Simulation summary

Crystal & Space group & System & Method & Remark & Result \\
\hline
antiperovskite Sc3TlC & - & free holes & HSE06+SOC & - & thermoelectric power at 900 K and a carrier density of 1e+18 cm⁻³ 10 μV/K; thermoelectric power at 900 K and a carrier density of 1e+19 cm⁻³ 14 μV/K; thermoelectric power at 900 K and a carrier density of 1e+20 cm⁻³ 48 μV/K; thermoelectric power at 900 K and a carrier density of 1e+21 cm⁻³ 100 μV/K \\
hexagonal Al4SiC4 & - & conduction electrons & r2SCAN+SOC & - & thermoelectric power at 900 K and a carrier density of 1e+18 cm⁻³ -610 μV/K; thermoelectric power at 900 K and a carrier density of 1e+19 cm⁻³ -413 μV/K; thermoelectric power at 900 K and a carrier density of 1e+20 cm⁻³ -223 μV/K; thermoelectric power at 900 K and a carrier density of 1e+21 cm⁻³ -71 μV/K \\
LiNbO3-type PbZnO3 & R3c & holes & r2SCAN+SOC & The undoped crystal's own electrons and holes change the coefficient by 10 μV/K or more up to 10¹⁹ per cm³ at 300 K, up to 10²⁰ at 600 K and up to 10²¹ at 900 K, and the second set's often at heavier doping and lower temperature too. Those values, of which some even have their sign reversed, hang on the gap, and on giving electrons and holes the same relaxation time. r2SCAN usually makes a gap too narrow. HSE06 gives these bands a gap of 1.19 eV & thermoelectric power at 900 K and a carrier density of 1e+18 cm⁻³ -119 μV/K; thermoelectric power at 900 K and a carrier density of 1e+19 cm⁻³ -114 μV/K; thermoelectric power at 900 K and a carrier density of 1e+20 cm⁻³ 19 μV/K; thermoelectric power at 900 K and a carrier density of 1e+21 cm⁻³ 241 μV/K \\
BaGa4O7 (barium gallium oxide) & Pmn21, No. 31 & free holes & r2SCAN+SOC & - & thermoelectric power at 900 K and a carrier density of 1e+18 cm⁻³ 805 μV/K; thermoelectric power at 900 K and a carrier density of 1e+19 cm⁻³ 607 μV/K; thermoelectric power at 900 K and a carrier density of 1e+20 cm⁻³ 409 μV/K; thermoelectric power at 900 K and a carrier density of 1e+21 cm⁻³ 212 μV/K \\
CaHAsO4·2H2O & Cc, No. 9 & conduction electrons & r2SCAN+SOC & - & thermoelectric power at 900 K and a carrier density of 1e+18 cm⁻³ -556 μV/K; thermoelectric power at 900 K and a carrier density of 1e+19 cm⁻³ -359 μV/K; thermoelectric power at 900 K and a carrier density of 1e+20 cm⁻³ -174 μV/K \\
Cu2InGaTe4 & I-42m & electrons & r2SCAN+SOC & The undoped crystal's own electrons and holes change the coefficient by 10 μV/K or more up to 10¹⁸ per cm³ at 300 K, up to 10¹⁹ at 600 K and up to 10¹⁹ at 900 K, and the second set's often at heavier doping and lower temperature too. Those values hang on the gap, and on giving electrons and holes the same relaxation time. r2SCAN usually makes a gap too narrow. HSE06 gives these bands a gap of 0.62 eV & thermoelectric power at 900 K and a carrier density of 1e+18 cm⁻³ -94 μV/K; thermoelectric power at 900 K and a carrier density of 1e+19 cm⁻³ -133 μV/K; thermoelectric power at 900 K and a carrier density of 1e+20 cm⁻³ -133 μV/K \\
AgZnAsS3 & Cc, No. 9 & conduction electrons & HSE06+SOC & - & thermoelectric power at 900 K and a carrier density of 1e+18 cm⁻³ -746 μV/K; thermoelectric power at 900 K and a carrier density of 1e+19 cm⁻³ -547 μV/K; thermoelectric power at 900 K and a carrier density of 1e+20 cm⁻³ -351 μV/K; thermoelectric power at 900 K and a carrier density of 1e+21 cm⁻³ -166 μV/K \\
Ba3Ag2Zn2P4 (barium silver zinc phosphide) & P-3m1, No. 164 & free holes & r2SCAN+SOC & The undoped crystal's own electrons and holes change the coefficient by 10 μV/K or more up to 10²⁰ per cm³ at 300 K, up to 10²⁰ at 600 K and up to 10²⁰ at 900 K, and the second set's often at heavier doping and lower temperature too. Those values hang on the overlap, and on giving electrons and holes the same relaxation time. r2SCAN can close a real gap & thermoelectric power at 900 K and a carrier density of 1e+20 cm⁻³ 35 μV/K; thermoelectric power at 900 K and a carrier density of 1e+21 cm⁻³ 57 μV/K \\
beta-Ba(OH)2 & - & conduction electrons & HSE06+SOC & - & thermoelectric power at 900 K and a carrier density of 1e+18 cm⁻³ -526 μV/K; thermoelectric power at 900 K and a carrier density of 1e+19 cm⁻³ -330 μV/K; thermoelectric power at 900 K and a carrier density of 1e+20 cm⁻³ -149 μV/K \\
In2Sn2O7 (indium tin oxide) & Fd-3m, No. 227 & free holes & r2SCAN+SOC & The undoped crystal's own electrons and holes change the coefficient by 10 μV/K or more up to 10¹⁸ per cm³ at 900 K, and the second set's often at heavier doping and lower temperature too. Those values hang on the gap, and on giving electrons and holes the same relaxation time. r2SCAN usually makes a gap too narrow. HSE06 gives these bands a gap of 1.96 eV & thermoelectric power at 900 K and a carrier density of 1e+18 cm⁻³ 664 μV/K; thermoelectric power at 900 K and a carrier density of 1e+19 cm⁻³ 602 μV/K; thermoelectric power at 900 K and a carrier density of 1e+20 cm⁻³ 406 μV/K; thermoelectric power at 900 K and a carrier density of 1e+21 cm⁻³ 213 μV/K \\
Cu2InGaS4 (copper indium gallium sulfide) & I-4, No. 82 & free holes & r2SCAN+SOC & The undoped crystal's own electrons and holes change the coefficient by 10 μV/K or more up to 10¹⁹ per cm³ at 900 K, and the second set's often at heavier doping and lower temperature too. Those values hang on the gap, and on giving electrons and holes the same relaxation time. r2SCAN usually makes a gap too narrow. HSE06 gives these bands a gap of 1.67 eV & thermoelectric power at 900 K and a carrier density of 1e+18 cm⁻³ 92 μV/K; thermoelectric power at 900 K and a carrier density of 1e+19 cm⁻³ 556 μV/K; thermoelectric power at 900 K and a carrier density of 1e+20 cm⁻³ 378 μV/K; thermoelectric power at 900 K and a carrier density of 1e+21 cm⁻³ 189 μV/K \\
SeO2 & P212121 & electrons & r2SCAN+SOC & - & thermoelectric power at 900 K and a carrier density of 1e+18 cm⁻³ -804 μV/K; thermoelectric power at 900 K and a carrier density of 1e+19 cm⁻³ -605 μV/K; thermoelectric power at 900 K and a carrier density of 1e+20 cm⁻³ -407 μV/K; thermoelectric power at 900 K and a carrier density of 1e+21 cm⁻³ -212 μV/K \\
Ca3P4 (calcium phosphide) & Fdd2, No. 43 & free holes & r2SCAN+SOC & The undoped crystal's own electrons and holes change the coefficient by 10 μV/K or more up to 10¹⁹ per cm³ at 900 K, and the second set's often at heavier doping and lower temperature too. Those values hang on the gap, and on giving electrons and holes the same relaxation time. r2SCAN usually makes a gap too narrow. HSE06 gives these bands a gap of 1.47 eV & thermoelectric power at 900 K and a carrier density of 1e+18 cm⁻³ 182 μV/K; thermoelectric power at 900 K and a carrier density of 1e+19 cm⁻³ 559 μV/K; thermoelectric power at 900 K and a carrier density of 1e+20 cm⁻³ 375 μV/K; thermoelectric power at 900 K and a carrier density of 1e+21 cm⁻³ 180 μV/K \\
YBi2O4F & P4/mmm, No. 123 & conduction electrons & HSE06+SOC & - & thermoelectric power at 900 K and a carrier density of 1e+18 cm⁻³ -489 μV/K; thermoelectric power at 900 K and a carrier density of 1e+19 cm⁻³ -294 μV/K; thermoelectric power at 900 K and a carrier density of 1e+20 cm⁻³ -123 μV/K \\
MgHgSe2 (magnesium mercury selenide) & R3m, No. 160 & free holes & HSE06+SOC & - & thermoelectric power at 900 K and a carrier density of 1e+18 cm⁻³ 632 μV/K; thermoelectric power at 900 K and a carrier density of 1e+19 cm⁻³ 452 μV/K; thermoelectric power at 900 K and a carrier density of 1e+20 cm⁻³ 264 μV/K; thermoelectric power at 900 K and a carrier density of 1e+21 cm⁻³ 113 μV/K \\
Cs2AgNbS4 & Fddd & electrons & HSE06+SOC & - & thermoelectric power at 900 K and a carrier density of 1e+18 cm⁻³ -786 μV/K; thermoelectric power at 900 K and a carrier density of 1e+19 cm⁻³ -588 μV/K; thermoelectric power at 900 K and a carrier density of 1e+20 cm⁻³ -390 μV/K; thermoelectric power at 900 K and a carrier density of 1e+21 cm⁻³ -194 μV/K \\
Ba3Sr2CaTe6 & C2/m & electrons & HSE06+SOC & - & thermoelectric power at 900 K and a carrier density of 1e+18 cm⁻³ -623 μV/K; thermoelectric power at 900 K and a carrier density of 1e+19 cm⁻³ -426 μV/K; thermoelectric power at 900 K and a carrier density of 1e+20 cm⁻³ -233 μV/K; thermoelectric power at 900 K and a carrier density of 1e+21 cm⁻³ -78 μV/K \\
GeO2 & Ama2, No. 40 & free holes & r2SCAN+SOC & The holes are so heavy that they may hop rather than move in bands, which the calculation assumes & thermoelectric power at 900 K and a carrier density of 1e+18 cm⁻³ 917 μV/K; thermoelectric power at 900 K and a carrier density of 1e+19 cm⁻³ 718 μV/K; thermoelectric power at 900 K and a carrier density of 1e+20 cm⁻³ 520 μV/K; thermoelectric power at 900 K and a carrier density of 1e+21 cm⁻³ 323 μV/K \\
Ba5Sb2O2 & P4/mmm, No. 123 & conduction electrons & HSE06+SOC & - & thermoelectric power at 900 K and a carrier density of 1e+18 cm⁻³ -386 μV/K; thermoelectric power at 900 K and a carrier density of 1e+19 cm⁻³ -302 μV/K; thermoelectric power at 900 K and a carrier density of 1e+20 cm⁻³ -135 μV/K \\
luzonite-type InGa3P4 & P-43m, No. 215 & conduction electrons & HSE06+SOC & - & thermoelectric power at 900 K and a carrier density of 1e+18 cm⁻³ -609 μV/K; thermoelectric power at 900 K and a carrier density of 1e+19 cm⁻³ -420 μV/K; thermoelectric power at 900 K and a carrier density of 1e+20 cm⁻³ -270 μV/K; thermoelectric power at 900 K and a carrier density of 1e+21 cm⁻³ -138 μV/K \\
α-Ca(BH4)2 & Fddd, No. 70 & conduction electrons & r2SCAN+SOC & - & thermoelectric power at 900 K and a carrier density of 1e+18 cm⁻³ -593 μV/K; thermoelectric power at 900 K and a carrier density of 1e+19 cm⁻³ -395 μV/K; thermoelectric power at 900 K and a carrier density of 1e+20 cm⁻³ -206 μV/K; thermoelectric power at 900 K and a carrier density of 1e+21 cm⁻³ -70 μV/K \\
MgS (magnesium sulfide) & R3m, No. 160 & conduction electrons & HSE06+SOC & - & thermoelectric power at 900 K and a carrier density of 1e+18 cm⁻³ -469 μV/K; thermoelectric power at 900 K and a carrier density of 1e+19 cm⁻³ -274 μV/K; thermoelectric power at 900 K and a carrier density of 1e+20 cm⁻³ -110 μV/K \\
InAlTeO6 & P-31c & electrons & HSE06+SOC & - & thermoelectric power at 900 K and a carrier density of 1e+18 cm⁻³ -486 μV/K; thermoelectric power at 900 K and a carrier density of 1e+19 cm⁻³ -290 μV/K; thermoelectric power at 900 K and a carrier density of 1e+20 cm⁻³ -120 μV/K \\
La5O2NS4 & C2/m, No. 12 & conduction electrons & HSE06+SOC & - & thermoelectric power at 900 K and a carrier density of 1e+18 cm⁻³ -679 μV/K; thermoelectric power at 900 K and a carrier density of 1e+19 cm⁻³ -481 μV/K; thermoelectric power at 900 K and a carrier density of 1e+20 cm⁻³ -286 μV/K; thermoelectric power at 900 K and a carrier density of 1e+21 cm⁻³ -102 μV/K \\